## Ti<sub>4</sub>Ta<sub>2</sub>C<sub>5</sub> (space group C2/m), (110) facet, film thickness 4.4 Å
PBEsol+DMFT results
γ: 19.07 mJ/(mol K²)

## Cu2SmSi2 (space group I4/mmm)
r2SCAN results
E_above_hull: 0.0 meV atom⁻¹
N(E<sub>F</sub>): 0.24 per eV per atom
band-structure Sommerfeld coefficient γ<sub>band</sub>: 2.80 mJ/(mol K²)
crystallographic density D<sub>x</sub>: 6.92 g/cm^3

## LaNi2Si2 (space group I4/mmm)
r2SCAN results
E_above_hull: 0.0 meV atom⁻¹
cohesive energy E<sub>c</sub>: 5.29 eV/atom
N(E<sub>F</sub>): 0.71 per eV per atom
band-structure Sommerfeld coefficient γ<sub>band</sub>: 8.40 mJ/(mol K²)
crystallographic density D<sub>x</sub>: 6.37 g/cm^3

## Mn2B (space group I4/mcm), -1.5% biaxial strain in the (001) plane
PBEsol+DMFT results
γ: 7.512 mJ/(mol K²)
experiment: unstrained Mn2B (phase not stated): Sommerfeld coefficient 13.761 mJ/(mol K²)

## AgAuTe<sub>2</sub>Se<sub>2</sub> (space group P2/c)
r2SCAN+rVV10 results
E_above_hull: 32 meV atom⁻¹
cohesive energy E<sub>c</sub>: 2.98 eV/atom
N(E<sub>F</sub>): 0.05 per eV per atom
band-structure Sommerfeld coefficient γ<sub>band</sub>: 0.72 mJ/(mol K²)
crystallographic density D<sub>x</sub>: 7.71 g/cm^3
spin-orbit-corrected formation energy per atom: -0.076 eV/atom

## glassy Si<sub>29.1</sub>Mg<sub>6.4</sub>O<sub>64.5</sub>
r2SCAN+rVV10 results
remark: a learned potential made the glass
vibrational entropy S<sub>vib</sub> at 300 K: 1.73 k_B per atom
vibrational zero-point energy: 101 meV atom⁻¹

## CuAs<sub>2</sub>O<sub>4</sub> (space group P4<sub>2</sub>/mbc)
r2SCAN results
50 K vibrational entropy: 20.3 J/(mol K)
100 K vibrational entropy: 53.2 J/(mol K)
200 K vibrational entropy: 113.4 J/(mol K)
298 K vibrational entropy: 162.4 J/(mol K)
600 K vibrational entropy: 267.4 J/(mol K)
1000 K vibrational entropy: 352.1 J/(mol K)

## BaAl2Sb2O7 (space group R32)
r2SCAN results
50 K vibrational entropy: 35 J/(mol K)
100 K vibrational entropy: 92 J/(mol K)
200 K vibrational entropy: 192 J/(mol K)
298 K vibrational entropy: 271 J/(mol K)
600 K vibrational entropy: 446 J/(mol K)
1000 K vibrational entropy: 590 J/(mol K)

## LuRhO<sub>3</sub> perovskite
r2SCAN, harmonic, at constant volume results
molar heat capacity at constant volume at 298 K (harmonic, r²SCAN): 96.0 J/(mol K)

## V6NO (space group R-3), on the lattice of Ti6NO
PBEsol+DMFT results
γ: 43.280 mJ/(mol K²)

## Ba3CoScO6 (space group R-3c)
r2SCAN+U results
50 K vibrational entropy: 20 J/(mol K)
100 K vibrational entropy: 69 J/(mol K)
200 K vibrational entropy: 169 J/(mol K)
298 K vibrational entropy: 253 J/(mol K)
600 K vibrational entropy: 426 J/(mol K)
1000 K vibrational entropy: 561 J/(mol K)

## SiPN<sub>3</sub> (space group P2<sub>1</sub>)
r2SCAN results
constant-volume heat capacity (Cv, 50 K): 2.5 J/(mol K)
constant-volume heat capacity (Cv, 100 K): 15.0 J/(mol K)
constant-volume heat capacity (Cv, 200 K): 43.5 J/(mol K)
constant-volume heat capacity (Cv, 298 K): 66.0 J/(mol K)
constant-volume heat capacity (Cv, 600 K): 100.5 J/(mol K)
constant-volume heat capacity (Cv, 1000 K): 114.5 J/(mol K)

## La<sub>2</sub>Ir<sub>4</sub>Ge<sub>3</sub>Si (space group P-4m2)
r2SCAN results
E_above_hull: 19 meV atom⁻¹
cohesive energy E<sub>c</sub>: 6.18 eV/atom
N(E<sub>F</sub>): 0.56 per eV per atom
band-structure Sommerfeld coefficient γ<sub>band</sub>: 13.1 mJ/(mol K²)
crystallographic density D<sub>x</sub>: 11.63 g/cm^3
spin-orbit-corrected formation energy per atom: -0.906 eV/atom

## TiNb3S4Se4 (space group P3m1), at 3 GPa
PBEsol+DMFT results
γ: 25.06 mJ/(mol K²)

## VCuAl (space group P4/nmm)
PBEsol+DMFT results
γ: 5.229 mJ/(mol K²)

## BaNiF<sub>6</sub>, thin film exposing the (11-20) face, t ≈ 11 Å, outermost F atoms replaced with Cl
PBEsol+DMFT results
γ: 48.104 mJ/(mol K²)